In$_2$TiSe$_3$ [P2$_1$/m] was studied in r2SCAN+rVV10, where its unit cell volume (12 atoms) equals 296.2 Å³.

Within HSEsol, AlBS$_3$ [P$\bar{1}$] is found to have a unit cell volume of 195.8 Å³ and a number of atoms in the cell of 10.